Computed values

Sc2TiVO6 [R3] was studied in r²SCAN+U and HSE06 (remark: signs depend on the cell's orientation), where its e11 equals -0.03 C/m2, its e14 equals 0.22 C/m2, its e15 equals 0.10 C/m2, its e22 equals 0.02 C/m2, its e31 equals 0.29 C/m2 and its e33 equals 1.09 C/m2. Within PBEsol+DMFT, MgRh2CoC [P4/mmm] is found to have a maximum PM-phase persistent d-shell moment of 0.889 Bohr magnetons, a largest equal-time local magnetic moment of any d shell of 1.538 Bohr magnetons and a QP mass enhancement of 2.620. Within r²SCAN+rVV10, Tl4ScCl7 [C2/m] is found to have a conduction-band density-of-states effective mass of 7.2 mₑ, an effective conduction band density of states (300 K) of 4.9e+20 cm^-3, an energy separation to the next conduction band of 0.01 eV, a hole effective mass m_p* of 1.7 mₑ, a valence-band density-of-states effective mass of 3.1 mₑ and a VB effective density of states at room temperature of 1.4e+20 cm^-3. Within r²SCAN, BaRu2O6 (0001) [P-31m] (terminated by half a plane of Ba, with 3 O beneath) is found to have a mean of the two principal surface stresses (tension positive) of -0.5 N/m. Within HSE06 + spin-orbit coupling, electrons in Ge5TeSe4 [C2/m] is found to have a Seebeck coefficient S at T = 600 K and doping concentration 1e+18 cm⁻³ of -251 μV K⁻¹, a Seebeck coefficient S at T = 600 K and doping concentration 1e+19 cm⁻³ of -354 μV K⁻¹, a Seebeck coefficient S at T = 600 K and doping concentration 1e+20 cm⁻³ of -197 μV K⁻¹ and a Seebeck coefficient S at T = 600 K and doping concentration 1e+21 cm⁻³ of -100 μV K⁻¹. Within r²SCAN, BaPt2Ge2 [C2/c] is found to have a minimum platinum–germanium bond distance d_min of 2.41 Å and a minimum barium–germanium bond distance d_min of 3.45 Å. Within r²SCAN+rVV10, Ag4HgCl7 [P-1] is found to have an electronic density of states at the Fermi level N(E_F) of 0.36 per eV per atom. Within r²SCAN, Ag3Cu3P2S8 [P1] (remark: signs depend on the cell's orientation) is found to have an ionic contribution to the Pockels coefficient r11 of -0.79 pm/V, an ionic contribution to the Pockels coefficient r21 of 0.93 pm/V, an ionic contribution to the Pockels coefficient r62 of 0.64 pm/V, an ionic contribution to the Pockels coefficient r31 of 0.69 pm/V, an ionic contribution to the Pockels coefficient r53 of 0.61 pm/V and an ionic contribution to the Pockels coefficient r51 of -0.02 pm/V. a ZrC/ZnTe(001) stack was studied in r²SCAN, where its interfacial energy γ equals 0.319 J/m2. Nb2VB6 [P6/mmm] was studied in r²SCAN, where its V_zz at the Nb nucleus equals 5.25 ×10²¹ V/m², its niobium electric field gradient (EFG) asymmetry parameter equals 0.02, its modulus of the niobium nuclear quadrupole coupling e²Qq/h equals 40.6 MHz, its highest ν_NQR(Nb) equals 6.77 MHz, its V_zz at the V nucleus equals -1.36 ×10²¹ V/m² and its vanadium electric field gradient (EFG) asymmetry parameter equals 0.05. Within r²SCAN+rVV10 with HSE06 band edges, a trigonal ZrSe2(0001)/tetragonal CuGaS2(101) stack is found to have a hole barrier from the film into the substrate of 0.275 eV and an electron barrier from the substrate into the film of -1.06 eV. Ga4Al4P5As3 [Pmm2] (at 2 GPa) was studied in r²SCAN, where its lattice constant a equals 3.891 Å, its length of lattice vector b equals 7.783 Å, its c equals 10.97 Å, its ρ_calc equals 3.830 g/cc, its average nearest-neighbor distance equals 2.367 Å and its shortest As nearest-neighbour distance equals 2.414 Å.